titanium disulphide (TiS2) (space group R-3m) was studied in QSGW with the vertex, where its bandgap Eg (QSGW + vertex) equals 0.30 eV and its minimum vertical gap Eg,dir at the vertex-corrected QSGW level equals 0.83 eV. Measurements on TiS2 (C6 (CdI2 type), P-3m1) find an optical gap of 0.7 eV (298 K, near-stoichiometric, slightly Ti-rich).